GdBe13 (Fm-3c), (100) surface, ending in 2 Be over 2 Be and 5 Be by DFT-r2SCAN → work function Φ 4.98 eV
W5Pt3 (Cmmm), (110) surface by DFT-r2SCAN → work function Φ 4.66 eV
Ti6CO3N2 (C2/m), (001) surface, ending in Ti over O, Ti and C by DFT-r2SCAN → work function Φ 3.62 eV
B2 RhY (Pm-3m), (100) surface plane, outermost layer Rh, subsurface Y by DFT-r2SCAN → work function Φ 4.07 eV
Pb3Y2O2 (I4/mmm), (109) surface plane by DFT-r2SCAN → work function Φ 3.52 eV
Ni2LaP2 (I4/mmm), (103) surface plane, outermost layer Ni, subsurface P by DFT-r2SCAN → work function Φ 3.39 eV
Au7Pd2Ca3 (C2/m), (100) surface plane, 9.0 Å film by r2SCAN+SOC → work function Φ 3.92 eV
B2 MgDy, (210) surface plane by DFT-r2SCAN → work function Φ 3.27 eV
Hf4CN (Cmmm), (010) surface, 7.5 Å film by DFT (LDA) → work function Φ 3.03 eV
Rh2NiY3 (P-3m1), (01-12) surface plane, no spin by DFT-r2SCAN → work function Φ 3.45 eV
AlGa2Lu (Cmcm), (110) surface plane by DFT-r2SCAN → work function Φ 3.47 eV
HgFe2Sc6 (Immm), (100) surface plane by DFT-r2SCAN → work function Φ 2.90 eV
AlCuV, (001) surface slab, about 8 Å thick, with Ag for the outermost Cu by DFT-r2SCAN → work function Φ 4.52 eV
FeHfGe (I4/mmm), (001) surface plane, 19.7 Å film by DFT-r2SCAN → work function Φ 3.38 eV
Ga2Ru2FeMn (P-3m1), (01-12) surface plane by DFT-r2SCAN → work function Φ 4.68 eV
CoW3B3 (Cmcm), (001) surface plane, outermost layer WB, subsurface WB and WB by DFT-r2SCAN → work function Φ 4.44 eV
Nb2TiSi2 (P4/mbm), (100) surface plane, 10.0 Å film by DFT-PBEsol → work function Φ 4.14 eV
WTaB (Cmcm), (110) surface plane, outermost layer half a plane of W, subsurface B by DFT-r2SCAN → work function Φ 4.32 eV
V3Sc2O8 (C2/m), (100) surface plane, 9.9 Å film by DFT-PBEsol → work function Φ 1.77 eV
Rh5Sc2P2 (P4/mmm), (001) surface plane, outermost layer half a plane of Sc, subsurface P by DFT-r2SCAN → work function Φ 3.03 eV
SnTe5 (P2/m), (110) surface by r2SCAN+rVV10 → work function Φ 4.84 eV
RuZrBa3O7 (I4mm), (101) surface plane, outermost layer half a plane of Ba, subsurface O and RuO by DFT-r2SCAN → work function Φ 3.36 eV
CuHf4Si4 (C2/m), (11-2) surface plane by DFT-r2SCAN → work function Φ 4.41 eV
Bi4RhLa2 (P-4m2), (101) surface plane, outermost layer Bi, subsurface Bi and La by r2SCAN+rVV10 → work function Φ 4.44 eV